DFT results

crystal  symmetry  functional  result
cubic ZrNi2Sn intermetallic  Fm-3m  DFT-PBEsol  cell volume 241.2 Å³; number of atoms in the cell 16
rock-salt ZrC  -  SevenNet-l3i5 (machine-learned potential)  unit-cell volume (Z = 4) 105.4 Å³
orthorhombic Ba12Cu5In intermetallic  Immm  DFT-r2SCAN  volume of the conventional unit cell 1482 Å³; number of atoms in the cell 36
scheelite-type CaWO4  -  DFT-PBEsol  unit-cell volume 308.3 Å³; number of formula units Z 4
orthorhombic CaSO4  Pmn2_1  SevenNet-0 (machine-learned potential)  unit-cell volume (Z = 2) 164.2 Å³
orthorhombic Li2Pb intermetallic  Cmcm  SG4  unit-cell volume (Z = 4) 239.0 Å³
monoclinic Nb8Ni3Au intermetallic  C2/m  DFT-HSE06  cell volume (Z = 2) 379.3 Å³
SrSnS3  C2/m  DFT-PBEsol  unit cell volume (Z = 4) 474.2 Å³; volume per atom 23.71 Å³
orthorhombic Ir5Ni intermetallic  Cmmm  DFT-PBEsol  volume of the unit cell 162.6 Å³; number of atoms in the cell 12
tetragonal zirconium nickel silicide (Zr2NiSi2)  I4/mmm  DFT-r2SCAN  cell volume V (Z = 2) 174.3 Å³
monoclinic SnGe3Se2Te2  Cm  SG4  cell volume V 393.3 Å³; number of formula units Z 2; volume per atom 24.58 Å³
cubic Rb3PoF  Pm-3m  B1WC  volume of the unit cell 169.3 Å³; number of atoms in the cell 5; volume per atom 33.87 Å³
triclinic K4SnSiSe6  P1  r2SCAN+rVV10  cell volume 376.2 Å³; number of atoms in the cell 12
tetragonal iron gallium silicide (Fe5Ga2Si)  I4/mmm  DFT-r2SCAN  cell volume V (Z = 2) 195.7 Å³; volume per atom 12.23 Å³
tetragonal vanadium oxide (V2O5)  P4/n  r2SCAN+U+rVV10  unit-cell volume 168.8 Å³; number of formula units Z 2; volume per atom 12.06 Å³
triclinic C16H12Br2F2S2  P-1  r2SCAN+rVV10  cell volume V (Z = 2) 752.8 Å³; volume per atom 11.07 Å³
tetragonal mercury magnesium sulfide (HgMgS2)  P4/mmm  DFT-PBEsol  volume of the conventional unit cell 76.83 Å³; number of formula units Z 1
monoclinic Cs3Bi3Se5S  Cm  DFT-PBEsol  unit cell volume (Z = 2) 779.4 Å³
BaSiP2O8  C2/m  MACE-MPA-0 (machine-learned potential)  unit cell volume (Z = 2) 312.7 Å³
cubic Na3TeF  Pm-3m  DFT-r2SCAN  cell volume 101.6 Å³; number of atoms in the cell 5
orthorhombic Pt3Ni2CuAl6 intermetallic  Cmmm  DFT-PBEsol  unit cell volume (24 atoms) 319.1 Å³; volume per atom 13.30 Å³
CoPd5  P-62m  r2SCAN+rVV10  unit cell volume 85.79 Å³; number of formula units Z 1; volume per atom 14.30 Å³
tetragonal copper gold oxide (CuAu2O4)  I4_1/a  DFT-HSE06  volume of the unit cell 436.2 Å³; number of atoms in the cell 28
monoclinic cobalt germanide (Co4Ge5)  C2/m  DFT-r2SCAN  conventional cell volume 995.0 Å³; number of formula units Z 8
tetragonal silver indium bismuth telluride (AgIn2BiTe2)  I-4m2  DFT-PBEsol  unit cell volume 415.6 Å³; number of formula units Z 2; volume per atom 34.63 Å³
orthorhombic chromium palladium arsenide (CrPd3As2)  Ibam  PET-OMat-S (machine-learned potential)  unit-cell volume 377.8 Å³; number of formula units Z 4
rhombohedral (SeCl3)(SO3Cl)  R-3  r2SCAN+D4  unit cell volume (hexagonal axes) 1178 Å³; number of formula units Z 6
Au2GaSi2  P21/m  DFT-r2SCAN  cell volume V 1546 Å³; number of formula units Z 16; volume per atom 19.33 Å³
Nb2GaB  P63/mmc  SevenNet-l3i5 (machine-learned potential)  unit cell volume 123.0 Å³; number of formula units Z 2
Nb8N5  P4/mmm  MACE-MPA-0 (machine-learned potential)  volume of the unit cell (13 atoms) 166.5 Å³
Ba2Pd5Sb  I4mm  DFT-r2SCAN  conventional cell volume 398.7 Å³; number of formula units Z 2
rhombohedral gallium aluminum arsenide (Ga2Al5As7)  R3m  GFN1-xTB (tight binding)  unit-cell volume (hexagonal axes) 937.6 Å³; number of formula units Z 3